Simulation summary

With r2SCAN meta-GGA, we obtain for YNbSi (space group I4/mmm) a volume of 20.7 Å³ per atom.

Calculations on mobile holes (h⁺) in NaInCr2O8·2H2O (space group C2/m, No. 12) with r²SCAN with spin–orbit coupling yield a highest power factor over relaxation time (300 K) of 13 ×10¹⁰ W/(m K² s), a highest power factor over relaxation time (600 K) of 25 ×10¹⁰ W/(m K² s) and a highest power factor over relaxation time (900 K) of 29 ×10¹⁰ W/(m K² s).

Calculations on Hf2ZrCoIr2Al3 (space group Amm2, No. 38) with r2SCAN meta-GGA yield a log moment slope with log volume of 1.27 and a hydrostatic bulk modulus of 165 GPa.

With r²SCAN+D3(BJ), we obtain for MgHgO2 (space group R-3m, No. 166) a lowest optical phonon at the zone centre (negative if imaginary) of 134.3 cm⁻¹, a mean electronic relative permittivity of 4.893, a long-wavelength refractive index (mean over directions) of 2.212 and a birefringence (extraordinary less ordinary index) of 0.249.

With r2SCAN meta-GGA, we obtain for LaY3Au4 (space group R-3m, No. 166) an interband ε2 (0.5 eV) of 75, an interband ε2 (0.75 eV) of 48, an interband ε2 (1 eV) of 34, an interband ε2 (1.25 eV) of 16, an interband ε2 (1.5 eV) of 10 and an interband ε2 (2 eV) of 9.3.

With r2SCAN meta-GGA, we obtain for B13C2 (space group R-3m) a vibrational free energy (50 K) of 129 meV/atom, a vibrational free energy (100 K) of 129 meV/atom, a vibrational free energy (200 K) of 128 meV/atom, a vibrational free energy (298 K) of 123 meV/atom, a vibrational free energy (600 K) of 87 meV/atom and a vibrational free energy (1000 K) of -7 meV/atom.

With DFT (PBEsol), we obtain for Be3Mg3S5Te (space group P3m1, No. 156) an elastic constant C13 of 39.46 GPa, an elastic constant C33 of 140.8 GPa, an elastic constant C44 of 17.26 GPa, a Poisson's ratio (Hill average) of 0.329, a longitudinal speed of sound in a polycrystal of 6.040 km/s and a transverse speed of sound in a polycrystal of 3.052 km/s.

Calculations on LaFe4Sn6 (space group I-42m, No. 121) with r2SCAN meta-GGA yield a formation energy of -0.07 eV per atom.

Calculations on Sc2Pd2Zn3 (space group C2/m, No. 12) with r2SCAN meta-GGA yield a reflectance (450 nm) of 46 %, a reflectance (550 nm) of 55 %, a reflectance (633 nm) of 59 % and a reflectance (650 nm) of 61 %.

With r²SCAN+rVV10, we obtain for NaSr2YCu2Zn2 (space group P-6m2, No. 187) a density of 3.97 g/cm³, an energy above competing phases of 32 meV/atom, a cohesive energy of 2.79 eV/atom and a states at Fermi level of 0.60 per eV per atom.

Calculations on a Cu dopant on a Si site in orthorhombic SiS2 (1 in 12) with HSE06+D3(BJ) yield a computed widest gap near the Fermi level of 2.622 eV, a computed gap between filled and empty levels of 0.808 eV, a net spin moment of the cell of 1 μB and a largest spin moment on one atom of 0.139 μB.

Calculations on C10H10F2N6O6 (space group P21/c) with r²SCAN+rVV10 yield an energy above hull of 161 meV/atom, a cohesive energy of 4.95 eV/atom and a density of 1.91 g/cm³.

Calculations on CrRu3 (space group P63/mmc) with r2SCAN meta-GGA yield a largest atomic moment of 2.39 μB, a magnetisation of 0.17 T, a size of the spin polarisation at Fermi level of 3 % and a lead of parallel spins over the best other order of 66 meV per magnetic atom.

Calculations on a free-standing 2D crystal of Ge2SeTe (+3% uniaxial strain along a shortest lattice vector) with HSE06 hybrid DFT yield a computed smallest direct gap of 1.096 eV and a hole mass (harmonic mean over directions) of 0.109 m_e.

With HSE06 hybrid DFT, we obtain for SrLa4ON4 (space group I4/m, No. 87) a computed band gap of 1.37 eV.

With r2SCAN meta-GGA, we obtain for YZn3N3 (space group P6_3/mmc, No. 194) (at 300 K) a lattice thermal conductivity of 6.6 W/(m K), an isotopically pure lattice thermal conductivity of 6.8 W/(m K), a lattice thermal conductivity in 100 nm grains of 5.1 W/(m K), a lattice thermal diffusivity of 2.4 mm²/s, an isochoric heat capacity of 2.75 MJ/(m³ K) and a heat capacity weighted anharmonic linewidth percent of frequency of 2.6.